DFT results

| Crystal | Space group | Functional | Unscreened Drude plasma frequency ħω_p [eV] | Smallest principal value of unscreened ħω_p [eV] | Lowest plasmon energy [eV] | Q_LSP (−ε′/ε″) at 633 nm | Solar absorptivity of the opaque material [%] | Daylight transmittance of a 10 nm film [%] |
|---|---|---|---|---|---|---|---|---|
| CaMg6In4 | P-6m2 | r2SCAN meta-GGA | 4.31 | 4.16 | 11.16 | 0.31 | 29 | 13 |
| Y3Mg3PdCu2 | P-62m | r2SCAN meta-GGA | 3.65 | 3.11 | 11.66 | 0.57 | 35 | 35 |